Simulation summary

monoclinic UNaCl₆ (C2/m)
functional: r²SCAN+rVV10
effective density of valence states at 300 K: 3.5e+21 per cm³
distance to the next valence band of its spin: 0.99 eV
distance to the valence top of the other spin: 1.04 eV

orthorhombic VK₂Br₂F₄ (Fmmm)
functional: r²SCAN+U
effective density of valence states at 300 K: 2.3e+20 per cm³
distance to the next valence band of its spin: 0.62 eV
distance to the valence top of the other spin: 0.72 eV

orthorhombic CrK₅O₄F₂ (Amm2)
functional: r²SCAN+U
effective density of valence states at 300 K: 1.1e+21 per cm³
distance to the next valence band of its spin: 2.34 eV
distance to the valence top of the other spin: 2.45 eV

Rb2KMnF6 (I4/m)
functional: r²SCAN+U
effective density of valence states at 300 K: 1e+21 per cm³
distance to the next valence band of its spin: 1.76 eV
distance to the valence top of the other spin: 2.24 eV

cubic VMgRb₂F₆ (Fm3̄m)
functional: r²SCAN+U
effective density of valence states at 300 K: 3.5e+21 per cm³
distance to the next valence band of its spin: 0.00 eV

CsVMoF6 (Imma)
functional: r²SCAN+U
effective density of valence states at 300 K: 5.7e+20 per cm³
distance to the next valence band of its spin: 0.15 eV

triclinic FeMg₁₀O₁₁ (P1̄)
functional: r²SCAN+U
effective density of valence states at 300 K: 7.2e+20 per cm³
distance to the next valence band of its spin: 1.94 eV
distance to the valence top of the other spin: 0.90 eV

monoclinic U₂CeCs₂Se₆ (C2/m)
functional: r²SCAN+rVV10
effective density of valence states at 300 K: 3.7e+20 per cm³
distance to the next valence band of its spin: 0.03 eV
distance to the valence top of the other spin: 1.82 eV

K3U2VTe6 (C2/m)
functional: r²SCAN+rVV10
effective density of valence states at 300 K: 6.1e+19 per cm³
distance to the next valence band of its spin: 0.15 eV
distance to the valence top of the other spin: 0.96 eV

Cs2NpBr2Cl4 (I4/mmm)
functional: r²SCAN+rVV10
effective density of valence states at 300 K: 5.8e+20 per cm³
distance to the next valence band of its spin: 0.00 eV
distance to the valence top of the other spin: 0.84 eV

orthorhombic VTi₂O₄ (Fdd2)
functional: r²SCAN+U
effective density of valence states at 300 K: 2e+20 per cm³
distance to the next valence band of its spin: 0.00 eV
distance to the valence top of the other spin: 0.10 eV

tetragonal Cu₃Sr₂O₄Br₂ (I4/mmm)
functional: r²SCAN
effective density of valence states at 300 K: 7.2e+19 per cm³
distance to the next valence band of its spin: 0.94 eV
distance to the valence top of the other spin: 0.52 eV

monoclinic Mo₃UCs₂O₁₂ (P2/c)
functional: r²SCAN+U
effective density of valence states at 300 K: 6.7e+19 per cm³
distance to the next valence band of its spin: 0.18 eV
distance to the valence top of the other spin: 0.39 eV

triclinic NiTlF₆ (P1̄)
functional: r²SCAN+U
effective density of valence states at 300 K: 4.5e+19 per cm³
distance to the next valence band of its spin: 0.95 eV
distance to the valence top of the other spin: 0.76 eV

triclinic silver(II) trifluoromethanesulfonate (AgC₂S₂O₆F₆) (P1̄)
functional: r²SCAN+rVV10
effective density of valence states at 300 K: 3.2e+20 per cm³
distance to the next valence band of its spin: 0.01 eV

triclinic Mg₃Mn₃O₁₀B₂ (P1)
functional: r²SCAN+U
effective density of valence states at 300 K: 3e+20 per cm³
distance to the next valence band of its spin: 0.56 eV
distance to the valence top of the other spin: 0.01 eV

triclinic Co₄TmBaO₇ (P1)
functional: r²SCAN+U
effective density of valence states at 300 K: 2.6e+20 per cm³
distance to the next valence band of its spin: 0.06 eV
distance to the valence top of the other spin: 0.05 eV

monoclinic CrBa₂O₄ (P2₁/c)
functional: r²SCAN+U
effective density of valence states at 300 K: 3.6e+20 per cm³
distance to the next valence band of its spin: 0.01 eV
distance to the valence top of the other spin: 0.07 eV

monoclinic PuYRb₂Se₄ (P2/m)
functional: r²SCAN+rVV10
effective density of valence states at 300 K: 1.4e+19 per cm³
distance to the next valence band of its spin: 0.21 eV
distance to the valence top of the other spin: 1.22 eV

monoclinic Pu₃ScRb₂O₁₂ (C2)
functional: r²SCAN
effective density of valence states at 300 K: 6.5e+20 per cm³
distance to the next valence band of its spin: 0.01 eV
distance to the valence top of the other spin: 0.69 eV

cubic TiNpBa₂S₆ (Fm3̄m)
functional: r²SCAN+rVV10
effective density of valence states at 300 K: 9.3e+18 per cm³
distance to the next valence band of its spin: 0.06 eV
distance to the valence top of the other spin: 0.33 eV

rhombohedral Mn₃ZnO₇ (R3̄)
functional: r²SCAN+U+rVV10
effective density of valence states at 300 K: 5.1e+20 per cm³
distance to the next valence band of its spin: 0.01 eV
distance to the valence top of the other spin: 0.30 eV

tetragonal MnCdCaF₆ (P4₂nm)
functional: r²SCAN+U
effective density of valence states at 300 K: 1.4e+21 per cm³
distance to the next valence band of its spin: 0.00 eV
distance to the valence top of the other spin: 2.54 eV

trigonal Be₂NpLiH₈ (P3̄m1)
functional: r²SCAN
effective density of valence states at 300 K: 3e+21 per cm³
distance to the next valence band of its spin: 0.00 eV
distance to the valence top of the other spin: 2.29 eV